First-principles data

orthorhombic Mg₂HfIn₃ (space group Cmmm) by DFT (r2SCAN) → bulk modulus K 70 GPa
trigonal RbHg₂UCl₆ (space group P3̄m1) by hybrid DFT (HSE06) → calculated direct band gap 2.41 eV
tetragonal Ta₂OsB₂ (space group P4/mnc) by DFT (r2SCAN) → small-sphere absorption in water over the 400–700 nm range 11 μm²/μm³, small-sphere absorption in water over the 700–1350 nm range 4.8 μm²/μm³
monoclinic AgC₂O₂ (space group P2₁/c) by r²SCAN+rVV10 and r²SCAN → Fröhlich polaron constant α of conduction electrons 2.42, polaron binding energy for electrons 77 meV, electron polaron effective mass 0.94 mₑ, hole Fröhlich coupling constant 5.24, binding energy E_pol of a hole polaron 172 meV, polaronic hole mass 11 mₑ